First-principles data

Calculations on TiZrN₂ (C2, #5) with PBEsol yield a density of states N(E) averaged over approximately EF ± 0.4 eV of 0.391 states/eV per atom.
Calculations on Ag₄Lu (C2/m, #12) with PBEsol yield a density of states N(E) averaged over approximately EF ± 0.4 eV of 0.294 states/eV per atom.
With vdW-DF-cx, we obtain for Hf3ZrC4 (Pm-3m) a density of states N(E) averaged over approximately EF ± 0.4 eV of 0.147 states/eV per atom.
Calculations on the point defect V_Se× in Sc₄Sb₃Se (Pmm2, #25) (32-atom cell) with HSE06 yield a density of states N(E) averaged over approximately EF ± 0.4 eV of 0.341 states/eV per atom.
Calculations on MgRh4ZnGa2 (P4/mmm) with rev-vdW-DF2 yield a density of states N(E) averaged over approximately EF ± 0.4 eV of 0.309 states/eV per atom.
Calculations on Al₆Ni₃NbTa₂ (Cm, #8) with mBEEF yield a density of states N(E) averaged over approximately EF ± 0.4 eV of 0.614 states/eV per atom.
With BEEF-vdW, we obtain for the point defect Y_Ge× (site 2 of 3) in GaCu₃Y₂Ge₄ (P-4m2, #115) (30-atom cell) a density of states N(E) averaged over approximately EF ± 0.4 eV of 0.364 states/eV per atom.
Calculations on RhIrMnTa (I-4m2, #119) with LDA yield a density of states N(E) averaged over approximately EF ± 0.4 eV of 0.895 states/eV per atom and a largest atomic spin magnetic moment of 2.304 Bohr magnetons.
With HSE06, we obtain for CrRu3 (P63/mmc) a density of states N(E) averaged over approximately EF ± 0.4 eV of 0.817 states/eV per atom, a Voigt–Reuss–Hill shear modulus of 182.6 GPa, a modulus of elasticity (Hill average) of 465.2 GPa, a stiffness matrix element C11 of 560.6 GPa, a stiffness matrix element C12 of 202.4 GPa and a stiffness matrix element C13 of 232.2 GPa.
Calculations on NiPtTe10 (C2/m) with HSE06 yield a density of states N(E) averaged over approximately EF ± 0.4 eV of 0.297 states/eV per atom.
With PBEsol, we obtain for the point defect P_N (site 2 of 2) in Al₄Zr₈CN₃ (P-3m1, #164) (1 in 9) a density of states N(E) averaged over approximately EF ± 0.4 eV of 0.379 states/eV per atom.
Calculations on the point defect Pd_Cu× (next to 8 Cu, 2 Pd and 2 Pt) in Cu₆PdPt (P4/mmm, #123) (32-atom cell) with PBEsol yield a density of states N(E) averaged over approximately EF ± 0.4 eV of 0.467 states/eV per atom.
With HSE06, we obtain for Ni5AuSn6 (R-3) (-2.25% biaxial strain in the (0001) plane, other dimensions held) a density of states N(E) averaged over approximately EF ± 0.4 eV of 0.347 states/eV per atom, a strain energy per atom of 15.36 meV/atom and a half-trace of the in-plane stress tensor (compression negative) of -6.536 GPa.
Calculations on BiNiSe (Pmn2₁, #31) with optPBE-vdW yield a density of states N(E) averaged over approximately EF ± 0.4 eV of 0.578 states/eV per atom.
Calculations on a neutral B interstitial in Hf5IrNi2 (Fmmm) (32-atom cell) with vdW-DF2 yield a density of states N(E) averaged over approximately EF ± 0.4 eV of 0.924 states/eV per atom.
Calculations on Re substituting for Mo in Hf2MoFe3 (R-3m) (1 in 4) with r2SCAN (remark: not the ground state) yield a density of states N(E) averaged over approximately EF ± 0.4 eV of 0.679 states/eV per atom, a spin polarisation in the vicinity of the Fermi level of 20.93 %, a cell spin magnetic moment of 21.97 Bohr magnetons and a largest atomic spin magnetic moment of 2.452 Bohr magnetons.
With PBEsol, we obtain for Al₂PtNb (Cmmm, #65) a density of states N(E) averaged over approximately EF ± 0.4 eV of 0.454 states/eV per atom.
With r2SCAN, we obtain for the point defect Fe_Rh× (next to 4 Fe and 8 Rh) in CoRh₄Fe (Pmmm, #47) (48-atom cell) a density of states N(E) averaged over approximately EF ± 0.4 eV of 1.066 states/eV per atom, a spin polarisation in the vicinity of the Fermi level of -2.71 %, a cell spin magnetic moment of 9.59 Bohr magnetons and a largest atomic spin magnetic moment of 3.261 Bohr magnetons.
Calculations on Al₂CuCo₂ (I4mm, #107) with r²SCAN+rVV10 yield a density of states N(E) averaged over approximately EF ± 0.4 eV of 0.501 states/eV per atom.
Calculations on MgCa₄ (Cc, #9) with r²SCAN+D3(BJ) yield a density of states N(E) averaged over approximately EF ± 0.4 eV of 1.042 states/eV per atom.
With r²SCAN-L, we obtain for TiCoPtCu (Pmmm) a density of states N(E) averaged over approximately EF ± 0.4 eV of 0.437 states/eV per atom.
Calculations on the point defect V_Au× (site 1 of 4) in In₃Au₄Sb₃ (P3m1, #156) (30-atom cell) with HSE06 yield a density of states N(E) averaged over approximately EF ± 0.4 eV of 0.318 states/eV per atom.
Calculations on Si substituting for Ge (site 1 of 3) in Pt2Ni12Ge7 (P-6) (1 in 14) with PBEsol yield a density of states N(E) averaged over approximately EF ± 0.4 eV of 0.527 states/eV per atom.
With PBEsol, we obtain for Mg₂Ca₆Ba (P4/mmm, #123) a density of states N(E) averaged over approximately EF ± 0.4 eV of 1.225 states/eV per atom.
Calculations on Zr₆TeSe₅ (P-62m, #189) with r2SCAN yield a density of states N(E) averaged over approximately EF ± 0.4 eV of 0.395 states/eV per atom, a Voigt–Reuss–Hill shear modulus of 68.08 GPa, a modulus of elasticity (Hill average) of 171.3 GPa, a ΔE_mix vs. P63/mmc ZrTe and P63/mmc ZrSe of 23.05 meV/atom, a Poisson's ratio (Voigt–Reuss–Hill average) of 0.258 and an aggregate compressional wave velocity VP of 5.402 km s⁻¹.
With PBEsol, we obtain for Nb₃GeO₆ (P6₃22, #182) (+0.8% biaxial strain in the (0001) plane) a density of states N(E) averaged over approximately EF ± 0.4 eV of 0.438 states/eV per atom, a strain energy per atom of 2.181 meV/atom and a half-trace of the in-plane stress tensor (compression negative) of 3.480 GPa.
Calculations on Zr substituting for Nb in V3TaNb2C6 (P-1) (1 in 4) with r²SCAN+SOC yield a density of states N(E) averaged over approximately EF ± 0.4 eV of 0.423 states/eV per atom.
Calculations on In₃B₄N₄P₃ (R3m, #160) with MS-B86bl yield a density of states N(E) averaged over approximately EF ± 0.4 eV of 0.123 states/eV per atom.
With HISS, we obtain for the point defect Cᵢ× in ZnLa₂Si (P2₁/m, #11) (32-atom cell) a density of states N(E) averaged over approximately EF ± 0.4 eV of 0.650 states/eV per atom.
With r2SCAN, we obtain for Ti2FeIr2PdZnGa (I212121) (+2.4% uniaxial strain along [100]) a density of states N(E) averaged over approximately EF ± 0.4 eV of 0.437 states/eV per atom, a spin polarisation in the vicinity of the Fermi level of 2.52 % and a largest atomic spin magnetic moment of 1.499 Bohr magnetons.
With r²SCAN+SOC, we obtain for the point defect Ga_Pt in tetragonal diplatinum silicide (6.25% Ga) a density of states N(E) averaged over approximately EF ± 0.4 eV of 0.341 states/eV per atom.
With PBEsol, we obtain for the point defect Vac_C× (next to 1 Nb, 3 Ta and 2 V) in NbTa₂VC₄ (I-4m2, #119) (32-atom cell) a density of states N(E) averaged over approximately EF ± 0.4 eV of 0.437 states/eV per atom.